{"formula": "orthorhombic CdTlSb", "sg": "No. 62", "xc": "r2SCAN+rVV10", "Cd 4d projected DOS at the Fermi level (states/eV per Cd atom)": 0.001, "Tl 6s projected DOS at the Fermi level (states/eV per Tl atom)": 0.005, "Tl 6p projected DOS at the Fermi level (states/eV per Tl atom)": 0.006, "Sb 5s projected DOS at the Fermi level (states/eV per Sb atom)": 0.001, "Sb 5p projected DOS at the Fermi level (states/eV per Sb atom)": 0.027}
{"formula": "NASICON-type CaHf4(PO4)6", "case": "at 300 K", "xc": "r2SCAN", "cubic anharmonic force as a percentage of the harmonic force at classical thermal displacements": 13}